Calculated properties

Compound & Space group & Theory & Result \\
\hline
NbPt$_{2}$ & Immm & MACE-MPA-0 (machine-learned potential) & unit cell volume 97.72 Å³; number of atoms in the cell 6 \\
MnP-type IrSi & - & r²SCAN+D4 & unit cell volume 111.9 Å³; number of formula units Z 4 \\